First-principles data

intermetallic Sc3Ni2Pt [P-3m1]; LDA; conventional cell volume (6 atoms): 92.60 Å³
indium gallium phosphide (InGa2P3) [P3m1]; PBEsol; cell volume (6 atoms): 130.9 Å³; volume per atom: 21.81 Å³
In2ZnGeN4 [I-42m]; HSE06; volume of the unit cell (16 atoms): 213.4 Å³
Bi2SbS2 [C2/m]; LAK; unit cell volume (20 atoms): 630.9 Å³
CrTaCN [P3m1]; SevenNet-0 (machine-learned potential); volume of the conventional unit cell (4 atoms): 41.15 Å³; volume per atom: 10.29 Å³
intermetallic Zr4PtGa [I422]; r2SCAN; unit cell volume (Z = 2): 243.2 Å³; volume per atom: 20.27 Å³
mercury gallium sulfide (HgGa2S4) [Fd-3m]; r2SCAN; cell volume (56 atoms): 1137 Å³; volume per atom: 20.31 Å³
titanium rhenium carbide (TiReC2) [P6_3/mmc]; r2SCAN; volume of the unit cell: 79.52 Å³; number of formula units Z: 2
intermetallic Ca2Nb2Ni11Pd [I4/mmm]; r2SCAN; cell volume (Z = 2): 422.3 Å³
intermetallic HfRhNiCu [Pmmm]; MACE-MPA-0 (machine-learned potential); cell volume V: 56.55 Å³; number of formula units Z: 1; volume per atom: 14.14 Å³
gold gallium silicide (AuGaSi) [F-43m]; PBE; unit cell volume (Z = 4): 229.1 Å³; volume per atom: 19.09 Å³
zirconium tantalum indium carbide (Zr3TaIn2C2) [P3m1]; SevenNet-l3i5 (machine-learned potential); volume of the unit cell: 143.2 Å³; number of atoms in the cell: 8
Sr3Ca3Ag4Zn2 [C2/m]; HSE06; volume of the unit cell: 684.2 Å³; number of atoms in the cell: 24; volume per atom: 28.51 Å³
W3GeSi5 [Fmm2]; PBE; unit cell volume (Z = 4): 502.9 Å³
ferroelectric LiTaO3 [R3c]; PET-OMAD-S (machine-learned potential); volume of the unit cell (hexagonal axes): 314.8 Å³; number of atoms in the cell: 30
Ag2TeO4 [Fddd]; PBE; conventional cell volume: 953.7 Å³; number of formula units Z: 8; volume per atom: 17.03 Å³
Cs2TaBr6 [P-3m1]; PET-OMat-S (machine-learned potential); unit cell volume: 345.2 Å³; number of atoms in the cell: 9
Na2CsBN2 [I4/mmm]; r2SCAN; unit-cell volume: 199.2 Å³; number of formula units Z: 2
Na2ThP2 [P-3m1]; r2SCAN; cell volume V (5 atoms): 122.9 Å³; volume per atom: 24.58 Å³
ScRu2B2 [Fddd]; r2SCAN; cell volume V: 536.4 Å³; number of atoms in the cell: 40
alpha-Sn [Fd-3m]; LDA; unit cell volume (8 atoms): 270.3 Å³
intermetallic Co3Ni [I4/mmm]; r2SCAN; unit cell volume (Z = 2): 85.52 Å³
lithium magnesium vanadium nitride (Li4Mg3V2N6) [C2/m]; r2SCAN+rVV10; cell volume V (Z = 2): 294.9 Å³
intermetallic Cu12Au3Zn [P4/mmm]; r2SCAN; conventional cell volume: 204.2 Å³; number of formula units Z: 1
Mg2CdZn2Te5 [I-4m2]; HSEsol; unit cell volume: 623.0 Å³; number of atoms in the cell: 20
intermetallic PtCdGa [F-43m]; PET-OMAD-S (machine-learned potential); unit-cell volume: 233.1 Å³; number of formula units Z: 4
Al2SbP [P-4m2]; PBEsol; conventional cell volume: 98.22 Å³; number of formula units Z: 1
lithium platinum sulfide (Li2PtS2) [C2/m]; r2SCAN+D4; cell volume V: 163.8 Å³; number of formula units Z: 2; volume per atom: 16.38 Å³
gallium aluminum phosphide (GaAlP2) [P3m1]; GFN1-xTB (tight binding); unit-cell volume: 175.5 Å³; number of formula units Z: 2
intermetallic KAlBi [C2/c]; r2SCAN; volume of the conventional unit cell: 1755 Å³; number of atoms in the cell: 48
hexagonal GeSb2Te4 [R-3m]; r2SCAN+D4; cell volume V (hexagonal axes): 654.6 Å³; number of formula units Z: 3
intermetallic ScRhPtIn [I-4m2]; MACE-MPA-0 (machine-learned potential); unit cell volume: 138.0 Å³; number of formula units Z: 2